{"compound": "ordered PbS0.75Se0.25", "space_group": "Pmmm", "method": "DFT (LDA)", "atomic volume [Å^3/atom]": 26}